Compound & Symmetry & Method & Result \\
\hline
ZnTiSc$_2$O & P4/mmm, #123 & DFT-r2SCAN & energy above hull 58 meV/atom; cohesive energy 4.82 eV/atom; states at Fermi level 0.51 per eV per atom; unenhanced Sommerfeld coefficient 6.05 mJ/(mol K²); density 4.69 g/cm³ \\
AlHgSe$_2$ & I4/mcm, #140 & r²SCAN+rVV10 & energy above hull 89 meV/atom; cohesive energy 3.10 eV/atom; states at Fermi level 0.29 per eV per atom; unenhanced Sommerfeld coefficient 2.72 mJ/(mol K²); density 6.52 g/cm³; formation energy with spin-orbit coupling -0.614 eV/atom \\
Ru$_3$Mn & Imm2, #44 & DFT-r2SCAN & energy above hull 36 meV/atom; cohesive energy 5.55 eV/atom; states at Fermi level 0.78 per eV per atom; unenhanced Sommerfeld coefficient 7.32 mJ/(mol K²); density 11.09 g/cm³ \\
Al$_2$Fe$_{15}$Nd$_2$ & R$\bar{3}$m, #166 & DFT-r2SCAN & energy above hull 102 meV/atom; states at Fermi level 0.79 per eV per atom; unenhanced Sommerfeld coefficient 35.3 mJ/(mol K²); density 7.16 g/cm³; net moment without 4f moments 37.11 μB per formula unit \\
In$_5$Au$_4$Ca & C2/m, #12 & DFT-r2SCAN & energy above hull 80 meV/atom; cohesive energy 3.16 eV/atom; states at Fermi level 0.36 per eV per atom; unenhanced Sommerfeld coefficient 8.5 mJ/(mol K²); density 9.97 g/cm³; formation energy with spin-orbit coupling -0.384 eV/atom \\
CuRu$_4$Sc$_5$ & P4/mmm, #123 & DFT-r2SCAN & energy above hull 14 meV/atom; cohesive energy 5.47 eV/atom; states at Fermi level 0.52 per eV per atom; unenhanced Sommerfeld coefficient 12.2 mJ/(mol K²); density 7.00 g/cm³ \\
Zn$_4$Cu$_2$Sr$_3$ & C2/m, #12 & DFT-r2SCAN & energy above hull 44 meV/atom; cohesive energy 2.27 eV/atom; states at Fermi level 0.66 per eV per atom; unenhanced Sommerfeld coefficient 13.95 mJ/(mol K²); density 5.07 g/cm³ \\
Pt$_5$Ti$_3$ & Fmmm, #69 & DFT-r2SCAN & energy above hull 68 meV/atom; cohesive energy 6.26 eV/atom; states at Fermi level 0.45 per eV per atom; unenhanced Sommerfeld coefficient 8.48 mJ/(mol K²); density 15.21 g/cm³; formation energy with spin-orbit coupling -0.937 eV/atom \\
YSc2Se4 & P2/m & DFT-r2SCAN & energy above hull 2 meV/atom; cohesive energy 5.22 eV/atom; states at Fermi level 0.30 per eV per atom; unenhanced Sommerfeld coefficient 4.90 mJ/(mol K²); density 4.81 g/cm³ \\
Zn$_2$Y$_8$S & C2/m, #12 & DFT-r2SCAN & energy above hull 53 meV/atom; cohesive energy 4.05 eV/atom; states at Fermi level 0.55 per eV per atom; unenhanced Sommerfeld coefficient 14.2 mJ/(mol K²); density 4.70 g/cm³ \\
Cu$_3$IrNi$_{12}$ & P4/mmm, #123 & DFT-r2SCAN & energy above hull 42 meV/atom; cohesive energy 4.63 eV/atom; states at Fermi level 0.79 per eV per atom; unenhanced Sommerfeld coefficient 29.8 mJ/(mol K²); density 10.32 g/cm³; formation energy with spin-orbit coupling 0.037 eV/atom \\
BaMg2Ge2 & P4/nmm & DFT-r2SCAN & energy above hull 34 meV/atom; cohesive energy 3.17 eV/atom; states at Fermi level 0.25 per eV per atom; unenhanced Sommerfeld coefficient 2.95 mJ/(mol K²); density 4.44 g/cm³ \\
Sn$_6$Fe$_6$Y & Immm, #71 & DFT-r2SCAN & energy above hull 70 meV/atom; cohesive energy 4.05 eV/atom; states at Fermi level 0.38 per eV per atom; unenhanced Sommerfeld coefficient 11.6 mJ/(mol K²); density 8.29 g/cm³; formation energy with spin-orbit coupling -0.077 eV/atom \\
Mn$_2$Mg$_3$Y$_4$ & P2/m, #10 & DFT-r2SCAN & energy above hull 63 meV/atom; cohesive energy 3.16 eV/atom; states at Fermi level 0.82 per eV per atom; unenhanced Sommerfeld coefficient 17.28 mJ/(mol K²); density 3.86 g/cm³ \\
Al$_3$V$_{12}$C$_8$ & P6$_3$/mcm, #193 & DFT-r2SCAN & energy above hull 0.0 meV/atom; cohesive energy 6.19 eV/atom; states at Fermi level 0.45 per eV per atom; unenhanced Sommerfeld coefficient 24.6 mJ/(mol K²); density 5.28 g/cm³ \\
SrNiIrSn2 & I-4m2 & DFT-r2SCAN & energy above hull 92 meV/atom; cohesive energy 4.41 eV/atom; states at Fermi level 0.55 per eV per atom; unenhanced Sommerfeld coefficient 6.45 mJ/(mol K²); density 8.60 g/cm³; formation energy with spin-orbit coupling -0.388 eV/atom \\